Calculated properties

Ba2MnZrS5 (space group Cmc21) by r2SCAN+rVV10 => conduction-band density-of-states effective mass 0.99 m_e, N<sub>C</sub> (300 K) 2.5e+19 cm⁻³, energy separation to the next conduction band of the same spin 0.23 eV, hole effective mass m<sub>h</sub>* 6.4 m_e, density of states effective mass of holes 5.8 m_e, 300 K effective density of valence-band states N<sub>V</sub> 3.5e+20 cm⁻³
TlNiAsBr6 (space group P312) by r2SCAN+U+rVV10 => conduction-band density-of-states effective mass 11 m_e, N<sub>C</sub> (300 K) 8.6e+20 cm⁻³, energy separation to the next conduction band of the same spin 0.03 eV, hole effective mass m<sub>h</sub>* 1.9 m_e, density of states effective mass of holes 1.8 m_e, 300 K effective density of valence-band states N<sub>V</sub> 5.9e+19 cm⁻³
CaLa<sub>2</sub>O<sub>6</sub>Rh (space group P2<sub>1</sub>/c) by r2SCAN => conduction-band density-of-states effective mass 11 m_e, N<sub>C</sub> (300 K) 9.2e+20 cm⁻³, energy separation to the next conduction band of the same spin 0.00 eV, spin splitting between the conduction band edges 2.07 eV, hole effective mass m<sub>h</sub>* 2.5 m_e, density of states effective mass of holes 1.7 m_e
BeCsO<sub>4</sub>P (space group Pnma) by r2SCAN => conduction-band density-of-states effective mass 0.50 m_e, N<sub>C</sub> (300 K) 8.8e+18 cm⁻³, energy offset of the second conduction band from the first 0.47 eV, hole effective mass m<sub>h</sub>* 1.8 m_e, density of states effective mass of holes 4.5 m_e, 300 K effective density of valence-band states N<sub>V</sub> 2.4e+20 cm⁻³